CsCl-type RbI [Pm-3m] was studied in PBE, where its unit cell volume (2 atoms) equals 90.45 Å³ and its volume per atom equals 45.23 Å³.
Within MACE-MPA-0 (machine-learned potential), ordered Sn0.5Ge0.5 [F-43m] is found to have a unit cell volume of 227.8 Å³ and a number of atoms in the cell of 8.
Within r2SCAN+rVV10, AgZn2AlSe4 [I-42m] is found to have a unit cell volume of 373.4 Å³ and a number of atoms in the cell of 16.
Within r2SCAN+rVV10, WMoSeTe3 [P3m1] is found to have a unit-cell volume (12 atoms) of 293.1 Å³.
Within r2SCAN, chalcopyrite ZnSnP2 [I-42d] is found to have a cell volume of 361.6 Å³ and a number of atoms in the cell of 16.
Within PBE, HfZrO4 [Pc] is found to have a cell volume V of 142.5 Å³ and a number of atoms in the cell of 12.
Within MACE-MPA-0 (machine-learned potential), L10 CoPd is found to have a unit-cell volume of 26.82 Å³ and a number of atoms in the cell of 2.
Within MACE-MPA-0+D3(BJ) (machine-learned potential), ZnScGaSe3Te [P1] is found to have a unit-cell volume (7 atoms) of 188.4 Å³.